Computed values

Compound, Symmetry, Functional, Result
PuTe, Pm-3m, LDA, unit-cell volume (Z = 1) 49.75 Å³
Sr2MgPt7P3, I-4m2, r²SCAN, volume of the unit cell 454.5 Å³; number of atoms in the cell 26